DFT results

* olivine-type CaYGaO₄: DFT (r2SCAN) 1D u_rms(Ca) at 298 K 0.079 angstrom, 1D u_rms(Y) at 298 K 0.067 angstrom, 1D u_rms(Ga) at 298 K 0.070 angstrom, 1D u_rms(O) at 298 K 0.080 angstrom
* antifluorite sodium oxide: DFT (r2SCAN) 1D u_rms(Na) at 298 K 0.111 angstrom, 1D u_rms(O) at 298 K 0.096 angstrom
* FeCo₂B (space group Pnma): DFT (r2SCAN) 1D u_rms(Fe) at 298 K 0.068 angstrom, 1D u_rms(Co) at 298 K 0.062 angstrom, 1D u_rms(B) at 298 K 0.075 angstrom
* HfZr₂S₆ (space group C2/m): r2SCAN+rVV10 1D u_rms(Hf) at 298 K 0.092 angstrom, 1D u_rms(Zr) at 298 K 0.097 angstrom, 1D u_rms(S) at 298 K 0.089 angstrom
* chlorothionite K₂Cu(SO₄)Cl₂: DFT (r2SCAN) 1D u_rms(K) at 298 K 0.154 angstrom, 1D u_rms(Cu) at 298 K 0.157 angstrom, 1D u_rms(S) at 298 K 0.124 angstrom, 1D u_rms(Cl) at 298 K 0.154 angstrom, 1D u_rms(O) at 298 K 0.155 angstrom
* Ag2ZnF8 (space group P21/c): DFT (r2SCAN) 1D u_rms(Ag) at 298 K 0.106 angstrom, 1D u_rms(Zn) at 298 K 0.109 angstrom, 1D u_rms(F) at 298 K 0.142 angstrom
* Cu2IrO5 (space group C2/c): DFT (r2SCAN) 1D u_rms(Cu) at 298 K 0.072 angstrom, 1D u_rms(Ir) at 298 K 0.059 angstrom, 1D u_rms(O) at 298 K 0.081 angstrom
* CuSb₃(PO₄)₆ (space group R3): DFT (r2SCAN) 1D u_rms(Cu) at 298 K 0.068 angstrom, 1D u_rms(Sb) at 298 K 0.061 angstrom, 1D u_rms(P) at 298 K 0.067 angstrom, 1D u_rms(O) at 298 K 0.099 angstrom
* Mg2MnIn3S8 (space group C2/m): DFT (r2SCAN) 1D u_rms(Mg) at 298 K 0.104 angstrom, 1D u_rms(Mn) at 298 K 0.101 angstrom, 1D u_rms(In) at 298 K 0.105 angstrom, 1D u_rms(S) at 298 K 0.098 angstrom
* K₃MnH₅ (space group I4/mcm): DFT (r2SCAN) 1D u_rms(K) at 298 K 0.164 angstrom, 1D u_rms(Mn) at 298 K 0.139 angstrom, 1D u_rms(H) at 298 K 0.254 angstrom
* AgGaCr₄S₈ (space group F4̄3m): DFT (r2SCAN) 1D u_rms(Ag) at 298 K 0.104 angstrom, 1D u_rms(Ga) at 298 K 0.082 angstrom, 1D u_rms(Cr) at 298 K 0.079 angstrom, 1D u_rms(S) at 298 K 0.082 angstrom
* K₄MnMo₄O₁₅ (space group P3̄): r2SCAN+U 1D u_rms(K) at 298 K 0.146 angstrom, 1D u_rms(Mn) at 298 K 0.100 angstrom, 1D u_rms(Mo) at 298 K 0.095 angstrom, 1D u_rms(O) at 298 K 0.126 angstrom
* Fe₂BP₃O₁₂ (space group P6₃/m): r2SCAN+U 1D u_rms(Fe) at 298 K 0.076 angstrom, 1D u_rms(B) at 298 K 0.076 angstrom, 1D u_rms(P) at 298 K 0.068 angstrom, 1D u_rms(O) at 298 K 0.095 angstrom
* Cd₄TeSeS₂ (space group I4̄2m): r2SCAN+rVV10 1D u_rms(Cd) at 298 K 0.144 angstrom, 1D u_rms(Te) at 298 K 0.128 angstrom, 1D u_rms(Se) at 298 K 0.127 angstrom, 1D u_rms(S) at 298 K 0.124 angstrom
* Ca₂NiN₂ (space group I4/mmm): DFT (r2SCAN) 1D u_rms(Ca) at 298 K 0.078 angstrom, 1D u_rms(Ni) at 298 K 0.078 angstrom, 1D u_rms(N) at 298 K 0.083 angstrom
* Na₃Ca₂WO₆ (space group C2/m): r2SCAN+U 1D u_rms(Na) at 298 K 0.111 angstrom, 1D u_rms(Ca) at 298 K 0.074 angstrom, 1D u_rms(W) at 298 K 0.060 angstrom, 1D u_rms(O) at 298 K 0.078 angstrom
* TlCuZrSe₃ (space group Cmcm): DFT (r2SCAN) 1D u_rms(Tl) at 298 K 0.178 angstrom, 1D u_rms(Cu) at 298 K 0.127 angstrom, 1D u_rms(Zr) at 298 K 0.107 angstrom, 1D u_rms(Se) at 298 K 0.099 angstrom
* GaAlO₃ (space group R32): DFT (r2SCAN) 1D u_rms(Ga) at 298 K 0.057 angstrom, 1D u_rms(Al) at 298 K 0.057 angstrom, 1D u_rms(O) at 298 K 0.061 angstrom
* BaS2 (space group C2/c): r2SCAN+rVV10 1D u_rms(Ba) at 298 K 0.118 angstrom, 1D u_rms(S) at 298 K 0.128 angstrom
* γ-NH₄I: r2SCAN+rVV10 1D u_rms(N) at 298 K 0.171 angstrom, 1D u_rms(H) at 298 K 0.232 angstrom, 1D u_rms(I) at 298 K 0.157 angstrom
* copper diphosphide (space group P2₁/c): DFT (r2SCAN) 1D u_rms(Cu) at 298 K 0.101 angstrom, 1D u_rms(P) at 298 K 0.075 angstrom
* NiPtS₄ (space group P2/m): r2SCAN+rVV10 1D u_rms(Ni) at 298 K 0.081 angstrom, 1D u_rms(Pt) at 298 K 0.076 angstrom, 1D u_rms(S) at 298 K 0.089 angstrom
* Sr₂ZnBiSb (space group Cmc2₁): r2SCAN+rVV10 1D u_rms(Sr) at 298 K 0.131 angstrom, 1D u_rms(Zn) at 298 K 0.130 angstrom, 1D u_rms(Bi) at 298 K 0.126 angstrom, 1D u_rms(Sb) at 298 K 0.102 angstrom
* In2AsP (space group P-4m2): r2SCAN+rVV10 1D u_rms(In) at 298 K 0.107 angstrom, 1D u_rms(As) at 298 K 0.100 angstrom, 1D u_rms(P) at 298 K 0.098 angstrom